Computed values

When orthorhombic germanium telluride is calculated with rev-vdW-DF2, the conventional cell volume is 236.6 Å³ and the number of formula units Z is 4.
When HfGe2Si3N8 in Pm is calculated with DFT (PBEsol), the conventional cell volume (14 atoms) is 167.6 Å³.
We ran r2SCAN+rVV10 on Ca2MgAs2 in Cmc21 and found that its cell volume V is 498.6 Å³ and its number of atoms in the cell is 20.
When In4Si in P-43m is calculated with r2SCAN meta-GGA, the cell volume (Z = 1) is 136.6 Å³.
When CaTe in P63/mmc is calculated with DFT (PBE), the unit cell volume (4 atoms) is 161.1 Å³.
We ran r2SCAN meta-GGA on Cl₂Li₅PS₄ in Amm2, no. 38 and found that its cell volume (24 atoms) is 441.5 Å³.
When CSi₃ in P3m1, no. 156 is calculated with DFT (PBEsol), the conventional cell volume is 58.19 Å³ and the number of atoms in the cell is 4.
We ran r2SCAN+rVV10 on In2GaAl14Sb17 in Cm and found that its volume of the unit cell (Z = 2) is 2022 Å³ and its volume per atom is 29.73 Å³.
When Co₅Mo in Cmmm, no. 65 is calculated with DFT (PBEsol), the unit cell volume is 131.5 Å³ and the number of formula units Z is 2.
We ran r2SCAN meta-GGA on B35 CoSn and found that its unit cell volume (Z = 3) is 102.8 Å³.
We ran r2SCAN+SOC on CuMg₄Pt in I422, no. 97 and found that its unit-cell volume is 217.4 Å³ and its number of formula units Z is 2.
We ran r2SCAN+rVV10 on BrI₂Pd in C2, no. 5 and found that its unit cell volume is 980.5 Å³, its number of atoms in the cell is 32 and its volume per atom is 30.64 Å³.
We ran PET-OMat-S (machine-learned potential) on Cu₂NiSn in P-6m2, no. 187 and found that its unit-cell volume is 64.34 Å³, its number of atoms in the cell is 4 and its volume per atom is 16.08 Å³.
We ran rev-vdW-DF2 on Hf2ZrSe3Te3 in P3m1 and found that its conventional cell volume (Z = 1) is 246.0 Å³.
We ran BEEF-vdW on NbV3Cr2Co2 in I4mm and found that its conventional cell volume is 206.0 Å³ and its number of formula units Z is 2.
When Ga₂Mn₅Sn in Imm2, no. 44 is calculated with r2SCAN+rVV10, the unit cell volume (16 atoms) is 239.0 Å³.